{"compound": "P-4m2 Si3Ge(112) [diamond structure (110)] on Pm-3m KMgF3(110), fit 2", "method": "r2SCAN+rVV10 with HSE06 band edges", "valence offset (film less substrate) [eV]": 7.08, "conduction offset (film less substrate) [eV]": -1.89}
{"compound": "Li₄Ho₃ScTe₈", "space_group": "#166", "method": "DFT-HSE06", "remark": "4f levels left out", "calculated band gap [eV]": 1.37}